DFT results

Task: estimate the SCAN result for trigonal lithium hexafluorostannate (P3̄1m, No. 162).
Answer: theoretical Eg^dir 6.250 eV